Simulation summary

Formula  Space group  Case  Method  Work function [eV]
Cu4P3Se4(100)  P-1  terminated by Cu over P  r2SCAN meta-GGA  5.40
BiGe2O6(10-12)  P-31m  -  r2SCAN+rVV10  6.78
FeNiRh4Al2(100)  P4/mmm  terminated by FeRh2Al over NiRh2Al  r2SCAN meta-GGA  4.74
Ta10Nb(001)  C2/m  21.3 Å thick layer  rev-vdW-DF2  3.99
RaAcS2(10-14)  R-3m  -  DFT (PBEsol)  1.82
Y3Co2Ge3  Cmcm  (001) surface, ending in YGe over Y  r2SCAN meta-GGA  3.07
Mn2VGe  Fm-3m  (331) surface  r2SCAN meta-GGA  3.93
La6As5Se(10-1)  C2/m  terminated by La6As5Se over La6As5Se  r2SCAN+rVV10  3.14
Co2FeAl(110)  P4/mmm  terminated by Co2FeAl over Co2FeAl  r2SCAN meta-GGA  4.75
HoS(111)  Fm-3m  terminated by a half-occupied layer of S over Ho  r2SCAN meta-GGA  4.44
CaIrGa4(001)  Pmma  13.8 Å thick layer  r2SCAN meta-GGA  3.33
Sc5In2Te2(100)  Cmce  terminated by Te over 2 Sc  r2SCAN meta-GGA  3.66